First-principles data

Tl2AgNpCl8 in P2/m / r2SCAN+U / formation energy relative to the convex hull 81 meV/atom / density 4.55 g cm⁻³